DFT results

Crystal & Symmetry & Case & Functional & Remark & Result \\
\hline
Ca$_2$ZnO$_3$ & Cmc2$_1$ & - & r2SCAN & signs depend on the cell's orientation & piezoelectric charge coefficient d15 1.5 pC/N; piezoelectric charge coefficient d24 2.0 pC/N; piezoelectric charge coefficient d31 2.0 pC/N; piezoelectric charge coefficient d32 9.0 pC/N; piezoelectric charge coefficient d33 -17.9 pC/N \\
Si2SeS3 & Cm & Se vacancy, in the growth that favours it most & r2SCAN+rVV10 with HSE06 band edges & - & charge-state 0 formation energy (E$_F$ at the VB maximum) 1.62 eV; charge-state -1 formation energy (E$_F$ at the VB maximum) 4.82 eV; charge-state -2 formation energy (E$_F$ at the VB maximum) 8.79 eV \\
In$_2$BiSbS$_6$ & Pmn2$_1$ & ε$_{biax}$ = +1.5% in the (100) plane, all other strains zero & PBEsol & - & calculated minimum direct band gap 1.553 eV \\
FrAgCu$_2$S$_2$ & C2/c & ordered, space group C2/c & LC-ωPBE & doubtful: it includes the strain energy of another functional's geometry & total energy minus that of the C2/m configuration in which 67% of pairs are unlike 0.301 meV per atom \\